{"formula": "ScZrTc4", "sg": "P63mc", "xc": "r²SCAN", "ρ [g/cm3]": 8.66, "ΔE vs. competing phases [meV per atom]": -3, "cohesive energy of the solid [eV/atom]": 6.14, "density of states at the Fermi energy [per eV per atom]": 0.97}
{"formula": "TiNb3Ga4", "sg": "#31", "xc": "r²SCAN", "Ga 4p PDOS per atom integrated over occupied states": 2.2, "barycentre of the filled part of the Ga 4p band referenced to the Fermi energy [eV]": -3.39}
{"formula": "TiVNb2O8", "sg": "Immm", "xc": "GGA-PBEsol", "isotropic Poisson ratio (VRH)": 0.310, "speed of sound (longitudinal, polycrystalline) [km/s]": 8.317, "transverse wave speed cT in a polycrystalline solid [km/s]": 4.363, "elastic-constant Debye temperature TD [K]": 655.3}
{"formula": "TiPdAu4", "sg": "#12", "xc": "r²SCAN", "ε1 at 633 nm": 1.2, "imaginary part of the dielectric function at 633 nm": 28}
{"formula": "Ti3Rh2IrGa3", "sg": "#189", "xc": "r²SCAN", "lightness in the CIE L*a*b* color space": 81, "CIELAB a* (+ red, − green)": -4, "CIE 1976 b* coordinate": 3, "chroma in the CIE L*a*b* colour space": 5}
{"formula": "Ba2AlGe2", "sg": "C2/m", "xc": "r²SCAN", "shear modulus [GPa]": 24.1, "E-modulus [GPa]": 59.9, "Poisson's ratio ν": 0.24, "ρ [g/cm3]": 4.78, "bulk modulus (K) [GPa]": 38.6, "universal anisotropy index A^U": 0.33}
{"formula": "(103) SrSn4Te5 surface", "sg": "#71", "case": "top layer a half-occupied layer of SrTe, then SnTe", "xc": "r²SCAN+rVV10", "γ_surf [J m-2]": 0.39}
{"formula": "CoAgAl2", "sg": "#164", "xc": "r²SCAN", "DOS near EF (about ±0.4 eV) [states/eV per atom]": 0.372, "degree of spin polarisation around EF [%]": -22.13, "maximum local spin moment [Bohr magnetons]": 1.214}
{"formula": "La12BiCuMg5Pt5O36", "sg": "#2", "xc": "r²SCAN", "net spin moment [Bohr magnetons per atom]": 0.00}
{"formula": "a-Sb0.4Te0.6", "xc": "r²SCAN+rVV10", "remark": "a learned potential made the glass", "harmonic phonon specific heat at 100 K [J/(g K)]": 0.169, "harmonic phonon specific heat at 150 K [J/(g K)]": 0.184, "harmonic phonon specific heat at 200 K [J/(g K)]": 0.190, "harmonic phonon specific heat at 250 K [J/(g K)]": 0.193, "harmonic phonon specific heat at 300 K [J/(g K)]": 0.195, "harmonic phonon specific heat at 400 K [J/(g K)]": 0.197}
{"formula": "ErAu", "sg": "#63", "xc": "r²SCAN", "minimum Er–Au interatomic distance [Å]": 2.95}
{"formula": "BeGeN2", "sg": "#33", "xc": "optB86b-vdW", "remark": "doubtful: it includes the strain energy of another functional's geometry", "formation energy per atom [eV/atom]": -0.74}
{"formula": "FeSe2", "sg": "#64", "xc": "r²SCAN+rVV10", "out-of-plane distance between a layer's outermost nuclei [Å]": 2.77, "interlayer spacing in the crystal [Å]": 5.77, "closest atomic contact between neighboring layers [Å]": 3.49}
{"formula": "Y3Ga3V2O12", "sg": "#15", "xc": "r²SCAN+U", "energy above the convex hull [meV per atom]": 0.0, "ρ [g/cm3]": 5.44}
{"formula": "Sr2MgBiSb", "sg": "#36", "case": "at a temperature of 600 K", "xc": "r²SCAN+rVV10", "cubic-to-harmonic force ratio in percent at classical thermal displacements": 26, "100 × τ_4ph⁻¹/τ_total⁻¹ for heat-carrying modes": 17, "percentage of lattice thermal conductivity from wave-like tunnelling": 14}
{"formula": "MgCdZnSe3", "sg": "#160", "xc": "GGA-PBEsol", "remark": "doubtful", "direction-averaged optical dielectric constant": 6.505, "n∞ (orientational average)": 2.551}
{"formula": "BaMg2Sb2", "sg": "#139", "xc": "GGA-PBEsol", "modulus of rigidity (Hill average) [GPa]": 18.09, "VRH-averaged elastic modulus E [GPa]": 46.71, "c11 [GPa]": 79.84, "c12 [GPa]": 14.41, "c13 [GPa]": 22.11}
{"formula": "Hf2MoAl", "sg": "#123", "xc": "r²SCAN", "electric field gradient Vzz at Hf [×10²¹ V/m²]": 14.1, "ηQ(Hf)": 0.82, "Hf quadrupolar coupling magnitude [MHz]": 1145, "max. NQR freq. (Hf) [MHz]": 228, "electric field gradient Vzz at Mo [×10²¹ V/m²]": -2.34, "ηQ(Mo)": 0.00}
{"formula": "LiBaIrF6", "sg": "#149", "xc": "r²SCAN", "Ba 5p PDOS per atom integrated over occupied states": 5.9, "VBM-referenced center of mass of the occupied Ba 5p partial DOS [eV]": -11.83, "Ir 5d PDOS per atom integrated over occupied states": 7.0, "VBM-referenced center of mass of the occupied Ir 5d partial DOS [eV]": -1.75, "F 2p PDOS per atom integrated over occupied states": 5.7, "VBM-referenced center of mass of the occupied F 2p partial DOS [eV]": -5.01}
{"formula": "CaNiCuAl", "sg": "#160", "xc": "r²SCAN", "avg. Bader vol. (Ca) [Å3]": 15.2, "avg. Bader vol. (Ni) [Å3]": 24.4, "avg. Bader vol. (Cu) [Å3]": 22.7, "avg. Bader vol. (Al) [Å3]": 12.2}
{"formula": "Hf3CoAl3Si2", "sg": "P-62m", "xc": "r²SCAN", "reflectivity at 450 nm [%]": 51, "reflectivity at 550 nm [%]": 52, "reflectivity at 633 nm [%]": 53, "reflectivity at 650 nm [%]": 54}
{"formula": "MgZnO2", "sg": "#186", "case": "under 3 GPa pressure", "xc": "DFT-LDA", "calculated electronic band gap [eV]": 1.79, "experiment": "Mg0.5Zn0.5O (alloy): band gap = 4.5 eV (film, metastable solid solution)"}
{"formula": "Fe3Ni3C2", "sg": "#150", "case": "1/1 superlattice", "xc": "GGA-PBEsol", "DOS near EF (about ±0.4 eV) [states/eV per atom]": 0.965, "degree of spin polarisation around EF [%]": -35.96, "maximum local spin moment [Bohr magnetons]": 1.774}
{"formula": "SrFe2IrO6(O2)", "sg": "#2", "xc": "r²SCAN+U", "density of states at the Fermi energy [per eV per atom]": 0.065}